Calculated properties

According to r²SCAN+rVV10, Ag2Hg3Se4 (space group #215) has a density of 7.86 g cm⁻³, a ΔE vs. competing phases of 88 meV/atom, an E_coh per atom of 2.27 eV/atom and a total density of states (TDOS) at E_F of 0.01 per eV per atom.

At the r2SCAN meta-GGA level, SrAgAl (space group Imm2) shows a density of 4.90 g cm⁻³, an E_coh per atom of 3.05 eV/atom and a total density of states (TDOS) at E_F of 0.458 per eV per atom.

At the r²SCAN+rVV10 level, Ge–Te–Se glass (37 at.% Ge, 48 at.% Te and 15 at.% Se) (remark: a learned potential made the glass) shows a density of 5.222 g cm⁻³, a Young's modulus E of 22.980 GPa, a mean coordination number (MCN) of 2.747, an avg. bond length of 2.603 Å and a formation energy of -0.003 eV/atom.

According to r²SCAN+rVV10, ErHgIn2 (space group Cmcm) has a density of 10.71 g cm⁻³, a ΔE vs. competing phases of 48 meV/atom and a total density of states (TDOS) at E_F of 0.33 per eV per atom.

At the r2SCAN meta-GGA level, GaAl4As4Sb (space group #44) shows a density of 4.127 g cm⁻³, a mean NN distance of 2.487 Å, a length of lattice vector a of 4.087 Å, a unit cell dimension b of 4.089 Å, a c of 28.85 Å and an average of the 4 shortest interatomic distances from the Ga site of 2.478 Å.

At the r2SCAN meta-GGA level, β-BeO shows a density of 2.92 g cm⁻³, a ΔE vs. competing phases of 15 meV/atom and an E_coh per atom of 6.28 eV/atom. Measurements on it find a density of 2.69 g/cm³ (β, tetragonal, theoretical density, high-temperature phase). Measurements on BeO (P63mc) find a cohesive energy of 6.09 eV per atom.

According to a learned potential, Ge–Se–S glass (22 at.% Ge, 42.9 at.% Se and 35.1 at.% S) has a density of 3.196 g cm⁻³, an atomic number density ρ_0 of 31.50 atoms/nm³ and an average CN of 2.445.

At the r2SCAN meta-GGA level, Co3NiGa2 (space group #123) shows a density of 8.91 g cm⁻³, an E_coh per atom of 4.23 eV/atom and a total density of states (TDOS) at E_F of 0.73 per eV per atom.

At the r2SCAN meta-GGA level, Y3C5 (space group #123) shows a density of 4.53 g cm⁻³, a ΔE vs. competing phases of 93 meV/atom, an E_coh per atom of 6.67 eV/atom and a total density of states (TDOS) at E_F of 0.19 per eV per atom.

At the r2SCAN meta-GGA level, Au2O3 (space group #43) shows a density of 11.08 g cm⁻³, a ΔE vs. competing phases of -46 meV/atom and an E_coh per atom of 3.22 eV/atom. Measurements on it find a density of 10.61 g/cm³.

According to r2SCAN meta-GGA, FeNi2S4 (space group #12) (remark: doubtful) has a density of 4.636 g cm⁻³, a mean NN distance of 2.311 Å, a length of lattice vector a of 12.21 Å, a unit cell dimension b of 3.415 Å, a c of 5.890 Å and a cell angle beta (conventional cell) of 118.5 deg. When FeNi2S4 (violarite, Fd-3m) is measured, the density is 4.79 g/cm³ (calculated from cell constant and ideal composition, X-ray cell).

According to DFT (PBEsol), NaNb2CS2 (space group #194) has a density of 5.15 g cm⁻³, a ΔE vs. competing phases of 36 meV/atom and a total density of states (TDOS) at E_F of 0.25 per eV per atom.

At the r²SCAN+rVV10 level, Ge–As–Se glass (30 at.% Ge, 35 at.% As and 35 at.% Se) (remark: a learned potential made the glass) shows a density of 4.707 g cm⁻³, a Young's modulus E of 30.035 GPa, a mean coordination number (MCN) of 2.953, an avg. bond length of 2.454 Å and a formation energy of -0.037 eV/atom.

According to r2SCAN meta-GGA, Ba6Ca7H26 (space group #2) (ISPIN = 1) has a density of 3.12 g cm⁻³ and an E_coh per atom of 2.85 eV/atom.

At the r2SCAN meta-GGA level, Hg3S2Se (space group #160) shows a density of 7.583 g cm⁻³, a mean NN distance of 2.584 Å, a length of lattice vector a of 4.249 Å, a c of 62.59 Å and an average of the 4 shortest interatomic distances from the Hg site of 2.605 Å.

At the r2SCAN meta-GGA level, non-crystalline Co–Fe–P (75 at.% Co, 12 at.% Fe and 13 at.% P) (remark: a learned potential made the glass) shows a density of 8.230 g cm⁻³, a mean coordination number (MCN) of 12.29, an avg. bond length of 2.500 Å and a formation energy of -0.039 eV/atom.

According to r²SCAN+rVV10, In0.74Si0.26Ox glass (remark: a learned potential made the glass) has a density of 5.83 g cm⁻³.

According to r2SCAN meta-GGA, Ag3Al (space group #166) has a density of 8.656 g cm⁻³, a mean NN distance of 2.803 Å, a length of lattice vector a of 2.909 Å, a c of 27.54 Å and an average of the 12 shortest interatomic distances from the Ag site of 2.889 Å. When Ag3Al (Mn type (cP20), P4332) is measured, the density is 8.7 g/cm³.

According to r2SCAN meta-GGA, Co3PtSi4 (space group #146) has a density of 8.761 g cm⁻³, a mean NN distance of 2.340 Å, a length of lattice vector a of 6.349 Å, a c of 7.888 Å and an average of the 13 shortest interatomic distances from the Pt site of 2.613 Å.

At the DFT (PBEsol) level, TaNb5V4 (space group #38) shows a density of 8.953 g cm⁻³, a mean NN distance of 2.701 Å, a length of lattice vector a of 4.455 Å, a unit cell dimension b of 4.443 Å, a c of 15.92 Å and a mean interatomic distance between tantalum and its 8 nearest neighbouring atoms of 2.766 Å.

According to r²SCAN+rVV10, amorphous In58Sn36Si6 oxide (remark: a learned potential made the glass) has a density of 6.527 g cm⁻³, a Young's modulus E of 110 GPa, a mean cation coordination number of 5.60, an avg. bond length of 2.101 Å and a formation energy of -1.84 eV/atom.

At the r2SCAN meta-GGA level, Mn6CoRh (space group #123) shows a density of 7.62 g cm⁻³.

At the r²SCANh level, Tl7AuTi8W8O40F8 (space group #8) (ISPIN = 1) shows a density of 6.55 g cm⁻³.

At the r2SCAN meta-GGA level, CsNaV2O6 (space group #15) shows a density of 3.51 g cm⁻³, a ΔE vs. competing phases of 10 meV/atom and an E_coh per atom of 5.33 eV/atom.

At the r2SCAN meta-GGA level, Pb3MoO6 (space group #2) shows a density of 7.41 g cm⁻³, a ΔE vs. competing phases of 12 meV/atom and an E_coh per atom of 4.79 eV/atom.

According to r2SCAN meta-GGA, Sc2WO5 (space group #14) has a density of 6.45 g cm⁻³, a ΔE vs. competing phases of 60 meV/atom, an E_coh per atom of 6.93 eV/atom and a total density of states (TDOS) at E_F of 0.05 per eV per atom.

According to r²SCAN+U, Ni5O8 (space group #186) has a density of 5.62 g cm⁻³ and a ΔE vs. competing phases of 111 meV/atom.

According to DFT (PBEsol), CoNb2O3 (space group #123) has a density of 7.11 g cm⁻³, a ΔE vs. competing phases of 265 meV/atom and a total density of states (TDOS) at E_F of 0.49 per eV per atom.

According to r2SCAN meta-GGA, Zr4N2H (space group #12) has a density of 6.68 g cm⁻³, a ΔE vs. competing phases of 44 meV/atom, an E_coh per atom of 6.24 eV/atom and a total density of states (TDOS) at E_F of 0.39 per eV per atom.

At the r²SCAN+rVV10 level, Ba2TiGeO6 (space group #221) shows a density of 6.66 g cm⁻³, a ΔE vs. competing phases of 52 meV/atom and an E_coh per atom of 6.02 eV/atom.

According to r2SCAN meta-GGA, ZrCu2Cd (space group Fm-3m) has a density of 8.575 g cm⁻³, a mean NN distance of 2.750 Å, a length of lattice vector a of 6.351 Å and an average of the 8 shortest interatomic distances from the Cd site of 2.750 Å.

According to r2SCAN meta-GGA, Al2C (space group #11) has a density of 2.84 g cm⁻³, a ΔE vs. competing phases of 49 meV/atom, an E_coh per atom of 5.06 eV/atom and a total density of states (TDOS) at E_F of 0.09 per eV per atom.